{"formula": "BaZnAsF (102) surface", "sg": "P4/nmm", "case": "top layer ZnF, then BaAs, from the bulk band edges", "xc": "HSE06", "surface electron affinity χ [eV]": 2.7}
{"formula": "Ba7Ir6O19", "sg": "C2/m", "case": "(201) surface, ending in BaO over Ir, from the bulk band edges", "xc": "HSE06", "surface electron affinity χ [eV]": 3.4}
{"formula": "Ba2CoO4", "sg": "Pnma", "case": "(101) surface, ending in 2 O over Ba, from the bulk band edges", "xc": "HSE06", "surface electron affinity χ [eV]": 2.4}
{"formula": "CuGa₂O(SeO₃)₃ (010) surface", "sg": "Pmna", "case": "top layer half a plane of O, then Se, Ga, 2 O, half a plane of O and O, from the bulk band edges", "xc": "r2SCAN", "surface electron affinity χ [eV]": 5.1}
{"formula": "V₂O₅ (001) surface", "sg": "C2/m", "case": "top layer O, then V, from the bulk band edges", "xc": "r2SCAN+rVV10", "surface electron affinity χ [eV]": 6.8, "experimental value": "V2O5 (Pmmn): surface electron affinity 6.46 eV"}
{"formula": "BiSbTe3", "sg": "P21/m", "case": "sheet, 1 layer", "xc": "rev-vdW-DF2", "surface electron affinity χ [eV]": 4.5}
{"formula": "ordered AgIn₀.₅Ga₀.₅S₂ (101) surface", "sg": "I4̄", "case": "top layer Ag, then S, from the bulk band edges", "xc": "r2SCAN", "surface electron affinity χ [eV]": 4.7}
{"formula": "β-NaCaAlF₆ (101̄0) surface", "case": "top layer F, then F, F and Ca, from the bulk band edges", "xc": "HSE06", "surface electron affinity χ [eV]": 1.4}